## Pd1 S2 in P21/c
r2SCAN+rVV10 results
unit cell volume (6 atoms): 114.6 Å³

## Cs3 Pa1 Te8 in I-42m
r2SCAN+rVV10 results
unit cell volume (24 atoms): 1056 Å³
volume per atom: 43.99 Å³

## AlB2-type TiB2
r2SCAN+rVV10 results
unit cell volume (3 atoms): 25.44 Å³
volume per atom: 8.480 Å³

## Ta1 Ti1 W2 in Cmm2
EAM (force field) results
unit cell volume (8 atoms): 134.1 Å³

## Nb1 S5 Se1 W2 in Cm
PBE+D3(BJ) results
unit cell volume: 324.0 Å³
number of atoms in the cell: 18

## Br1 C1 Y1 in C2/m
r2SCAN+D4 results
unit cell volume: 261.0 Å³
number of formula units Z: 4
volume per atom: 21.75 Å³

## B1 Hf1 In1 Ti2 in P4/mmm
r2SCAN+SOC results
unit cell volume: 85.84 Å³
number of formula units Z: 1

## NaLaSeTe in R3m
PBE results
unit cell volume (hexagonal axes): 383.1 Å³
number of formula units Z: 3